Calculated properties

According to RPA+ on r²SCAN's orbitals, interstitial C (C_i) diffusion in zircon-type HfO4Si (doubly negative) (remark: this method missed its lab check) has a barrier height for migration in the [1 0 0] direction of 1.10 eV.
According to RPA+ on r²SCAN's orbitals, interstitial Au (Au_i) diffusion in GaSb (singly positive) has a ΔE_m for three-dimensional migration of 0.32 eV.
At the HSE level, interstitial P (P_i) diffusion in zinc-blende BN (singly positive) (remark: At the highest saddle the closed shell isn't the lowest electronic state; this method missed its lab check) shows a ΔE_m for three-dimensional migration of 4.17 eV.
At the RPA+ on r²SCAN's orbitals level, vacancy-assisted diffusion of substitutional B on Si sites in 4H-CSi (net charge 0, unpaired electrons: 1) (remark: The program warned of lost_moment; this method missed its lab check) shows a migration energy within the (0 0 1) plane of 7.18 eV.
According to HSE, Ca migration by the interstitial mechanism in WS2 (P63/mmc) (bulk 2H, charge +2) (remark: r2SCAN's barrier changed by -0.29 eV from the smaller supercell to the larger, so it may not be converged in the cell's size) has a migration barrier within the (0 0 1) plane of 1.56 eV.
According to HSE, S migration by the interstitial mechanism in ZrSiO4 (I41/amd) (zircon-type, charge -2) (remark: In r2SCAN a form with the displaced host atom further from the guest, or the host further rearranged, lies up to 0.7 eV below the lowest compact form) has a ΔE_m ([0 0 1] direction) of 0.36 eV.
According to r²SCAN, interstitial Mg (Mg_i) diffusion in GaP (doubly positive) has a ΔE_m for three-dimensional migration of 1.03 eV.
According to HSE, interstitial H (H_i) diffusion in Si (singly negative) has a ΔE_m for three-dimensional migration of 0.46 eV.